Computed values

CuZn2F8 [C2/m]
functional: HSE06
calculated bandgap Eg for a single spin orientation: 3.54 eV

Ba4SrFe5O15 [P4/mmm]
functional: HSE06
calculated bandgap Eg for a single spin orientation: 1.80 eV

Ba2CaF8 [C2/m]
functional: HSE06
calculated bandgap Eg for a single spin orientation: 9.23 eV

Cs2MgV3F12 [C2/m, No. 12]
functional: HSE06
calculated bandgap Eg for a single spin orientation: 7.96 eV